First-principles data

We ran r2SCAN+SOC on ScLaAgCu in F-43m and found that its unit cell volume (16 atoms) is 361.5 Å³.

We ran r2SCAN+rVV10 on ZnGa2Se4 in P2_1/m and found that its conventional cell volume (Z = 2) is 326.2 Å³ and its volume per atom is 23.30 Å³.

When CuIn in P4/mmm is calculated with DFT (PBEsol), the cell volume V (2 atoms) is 33.43 Å³.

When Sn2VO3(BO3) in P2_1 is calculated with r2SCAN+rVV10, the unit-cell volume is 257.4 Å³ and the number of atoms in the cell is 20.

When AlGaP2Te4Se4 in P1 is calculated with MACE-MPA-0 (machine-learned potential), the unit cell volume (12 atoms) is 377.3 Å³ and the volume per atom is 31.44 Å³.

We ran DFT (PBEsol) on V6IrNi in Pm-3 and found that its conventional cell volume (8 atoms) is 102.1 Å³.

We ran DFT (LDA) on GeSi2O6 in C222 and found that its cell volume (18 atoms) is 253.4 Å³.

We ran DFT (PBEsol) on Sr2AgCuO4 in C2/m and found that its cell volume (Z = 2) is 229.5 Å³.

We ran DFT (PBEsol) on InGaAlAs3 in C222_1 and found that its unit-cell volume (Z = 4) is 585.5 Å³ and its volume per atom is 24.40 Å³.

When Cr3Al4In4 in Cm is calculated with DFT (r2SCAN) (remark: not the ground state), the unit cell volume is 398.8 Å³ and the number of atoms in the cell is 22.

We ran SevenNet-l3i5 (machine-learned potential) on AlBN2 in P3m1 and found that its unit-cell volume (Z = 1) is 33.39 Å³.

We ran HSEsol on Cd9Zn2InPTe11 in P3m1 and found that its unit cell volume is 770.2 Å³ and its number of atoms in the cell is 24.

When Mg2PbO4 in Fd-3m is calculated with hybrid DFT (HSE06), the volume of the conventional unit cell is 662.9 Å³ and the number of atoms in the cell is 56.

We ran hybrid DFT (HSE06) on VMoSi4 in C2/m and found that its cell volume V is 154.2 Å³ and its number of formula units Z is 2.

When Cs2Ag2TiS4 in P4_2/mcm is calculated with B3LYP, the cell volume (Z = 2) is 554.0 Å³.

When MgLiCuSnSTe3 in P1 is calculated with DFT (PBEsol), the unit cell volume (Z = 1) is 222.6 Å³ and the volume per atom is 27.82 Å³.